| Compound | Symmetry | System | Theory | Remark | Result |
|---|---|---|---|---|---|
| Rb5AgO2(CO3) | Pmm2, no. 25 | - | r²SCAN+rVV10 | - | conduction-band effective mass along b 0.90 mₑ; m_e* along a 1.1 mₑ; m_e* along c 2.9 mₑ |
| palladium dioxide | P-3m1, no. 164 | - | r²SCAN+rVV10 | - | ΔE(VB1–VB2) 1.25 eV |
| BiSb3Se6 | P21/m, no. 11 | absolute temperature 300 K | r²SCAN+rVV10 | - | lattice thermal conductivity along the a axis within a single 100 nm grain 0.44 W/(m·K); intragrain lattice thermal conductivity along b for a grain size of 100 nm 0.94 W/(m·K); κ_L ∥ c (within one 100 nm grain) 0.23 W/(m·K) |
| Ru2VGa | Fm-3m, no. 225 | p-type carriers | r²SCAN with spin–orbit coupling | The undoped crystal's own electrons and holes change the coefficient by 10 μV/K or more up to 10²¹ per cm³ at 300 K, up to 10²¹ at 600 K and up to 10²¹ at 900 K, and the second set's often at heavier doping and lower temperature too. Those values hang on the overlap, and on giving electrons and holes the same relaxation time. HSE06 gives these bands no gap | peak τ-scaled power factor σS²/τ at 300 K 0.22 ×10¹⁰ W/(m K² s); peak τ-scaled power factor σS²/τ at 600 K 1.0 ×10¹⁰ W/(m K² s); peak τ-scaled power factor σS²/τ at 900 K 2.9 ×10¹⁰ W/(m K² s) |
| MnCu6Zn | C2/m, no. 12 | - | DFT (r2SCAN) | - | volume scaling exponent of the magnetic moment 0.36; bulk modulus B 143 GPa |
| ScSbSe | I4/mmm, no. 139 | keeping the ScAsSe lattice | SOGGA11 | doubtful: the k-mesh, or the interpolation on it, may be too coarse | DOS near E_F (about ±0.2 eV) 0.111 states/eV per atom |
| Pa2O5H2 | Cmmm, no. 65 | - | DFT (r2SCAN) | - | average electron effective mass 3.80 mₑ |
| Ca2BiF | P4/nmm | (001) surface, 8.8 Å film | optB88-vdW | - | surface IP 2.8 eV |
| C2H8Hg3NSb3Se8 | Aem2, no. 39 | - | hybrid DFT (HSE06) | - | theoretical minimum direct band gap 2.47 eV; theoretical band gap in the presence of spin-orbit coupling 2.39 eV; theoretical lowest direct energy gap with spin–orbit effects 2.39 eV |
| SiH | P-3m1 | - | r²SCAN+rVV10 | - | phonon cut-off frequency ν_max 2205 cm⁻¹; phonon band center 718 cm⁻¹; Debye temperature θ_D from the average phonon frequency 1377 K; widest phononic band gap 1391 cm⁻¹; zero-point vibrational energy (ZPVE) 133.5 meV/atom; specific heat c_v at 298 K 0.987 J/(g K) |
| Li4InSbO6 | C2, no. 5 | - | DFT (r2SCAN) | - | formation enthalpy -2.0 eV atom⁻¹ |
| orthorhombic zirconium molybdate | - | - | DFT (r2SCAN) | - | r.m.s. amplitude of vibration of zirconium parallel to the a axis at 298 K 0.081 Å; √⟨u_b²⟩ of Zr at 298 K 0.095 Å; √⟨u_c²⟩ of Zr at 298 K 0.085 Å; r.m.s. amplitude of vibration of molybdenum parallel to the a axis at 298 K 0.100 Å; √⟨u_b²⟩ of Mo at 298 K 0.099 Å; √⟨u_c²⟩ of Mo at 298 K 0.101 Å |
| Mg2InPN4 | Pmn21, no. 31 | In_{N}, site multiplicity 4, Wyckoff letter b, coordinates 0.21, 0.82, 0.1 | r²SCAN with HSE06 band edges | further charges may be stable | (2+/+) level relative to the valence band maximum 2.31 eV; (2+/+) level's depth below the conduction band minimum 0.91 eV; (+/0) level relative to the valence band maximum 2.39 eV; (+/0) level's depth below the conduction band minimum 0.82 eV; (0/−) level relative to the valence band maximum 3.10 eV; (0/−) level's depth below the conduction band minimum 0.12 eV |
| Sr2Ir3CuGa4 | P-4m2, no. 115 | - | DFT (r2SCAN) | metallic, and in good metals electrons carry most of the heat | K/G 3.88; longitudinal acoustic velocity 3.94 km s⁻¹; transverse acoustic velocity 1.73 km s⁻¹; Debye sound velocity v_D 1.95 km s⁻¹; Debye temperature 218 K; amorphous limit of the lattice thermal conductivity 0.58 W/(m·K) |
| CaYSbO | P4/nmm | - | DFT (r2SCAN) | - | theoretical band gap 0.0 eV |
| Y5NiSe4 | I4/m, no. 87 | (001) plane strained biaxially by +0.8% | PBEsol+DMFT | - | largest paramagnetic-state d-shell local moment at long times 0.044 Bohr magnetons; largest equal-time local magnetic moment of any d shell 1.029 Bohr magnetons; quasiparticle mass enhancement 1/Z 1.020 |
| amorphous As48Te52 | - | - | r²SCAN+rVV10 | a learned potential made the glass | vibrational specific heat (harmonic, T = 100 K) 0.188 J/(g K); vibrational specific heat (harmonic, T = 150 K) 0.215 J/(g K); vibrational specific heat (harmonic, T = 200 K) 0.226 J/(g K); vibrational specific heat (harmonic, T = 250 K) 0.232 J/(g K); vibrational specific heat (harmonic, T = 300 K) 0.236 J/(g K); vibrational specific heat (harmonic, T = 400 K) 0.239 J/(g K) |
| AgCd2GaTe4 | I-42m, no. 121 | - | r²SCAN+rVV10 | - | pressure dependence ∂ν_i/∂P of the highest-frequency vibration 6.7 cm-1/GPa; mode Grüneisen parameter of the highest-frequency phonon 1.53; lowest mode gamma of vibrations at 50 cm-1 or higher -0.8; bulk modulus 46 GPa |
| ordered Mg0.75Zn0.25Te | P-43m, no. 215 | - | r²SCAN+rVV10 | - | Te quadrupolar asymmetry parameter η_Q 0.00 |
| HgI2 on Cu2WS4 | - | - | r²SCAN+rVV10 with HSE06 band edges | this method failed a lab check: barrier for holes | band offset VBM(Cu2WS4) − VBM(HgI2) 0.115 eV |
| ZrV2CN2 | Imm2, no. 44 | - | DFT (PBEsol) | - | compression modulus 282 GPa |
| monoclinic ZrO2 | P21/c | vacancy of O next to a vacancy of Zr | PBE0 | the host may rearrange around v_O–v_Zr(0) | (0/2−) level relative to the valence band maximum 2.04 eV |
| BaCaMnS3 | Cmcm, no. 63 | - | r²SCAN+rVV10 | - | distance to the convex hull 40 meV/atom; E_coh per atom 4.86 eV atom⁻¹; density 3.70 g cm⁻³ |
| Be2SnSiAs4 | I-4 | - | DFT (r2SCAN) | - | average electron effective mass 0.30 mₑ |
| BiAlO3 | P4mm, no. 99 | - | DFT (r2SCAN) | - | IR intensity summed over all modes 5063 km/mol; highest polar LO phonon frequency 781 cm⁻¹ |
| KNa5H4F2 | Cmmm, no. 65 | - | r²SCAN+D4 | - | formation enthalpy -1.2 eV atom⁻¹ |
| I4/mmm La2BiO2(103) on Im-3m Mo(110) | - | - | r²SCAN+rVV10 | - | work per unit area to separate the interface into two free surfaces 2.00 J m-2; d_min (film–substrate) 2.06 Å; work function difference (La2BiO2 minus Mo) -1.10 eV |
| Fe6Ga2B | P-62m | - | DFT (r2SCAN) | - | elastic shear modulus 78.4 GPa; modulus of elasticity in tension 202 GPa; Poisson ratio 0.29; density 7.73 g cm⁻³; bulk modulus B 161 GPa; universal anisotropic index 0.26 |
| ordered NbAs0.25P0.75 | Pmm2, no. 25 | (001) plane strained biaxially by -3% | DFT (PBEsol) | - | frequency of the lowest Γ-point optical mode (negative values denote imaginary frequencies) 79.98 cm⁻¹ |
| CdPbGePAs | P1 | - | PET-OMAD-S (machine-learned potential) | - | largest normal-mode wavenumber at the simulation cell's Brillouin-zone center 310.1 cm⁻¹ |
| ZnCoPd6 | P-6m2, no. 187 | m/n superlattice, m = 1, n = 1 | AM05 | - | DOS near E_F (about ±0.4 eV) 1.180 states/eV per atom; spin polarization near E_F -37.92 %; maximum site-projected spin moment 2.013 Bohr magnetons |
| CuSnSb2 | I-42d | - | PET-OMAD-S (machine-learned potential) | - | polycrystalline shear modulus in the Voigt-Reuss-Hill approximation 5.69 GPa; Young's modulus E in the Hill approximation 16.46 GPa; single-crystal elastic constant C11 54.07 GPa; single-crystal elastic constant C12 49.60 GPa; single-crystal elastic constant C13 49.98 GPa; single-crystal elastic constant C33 57.89 GPa |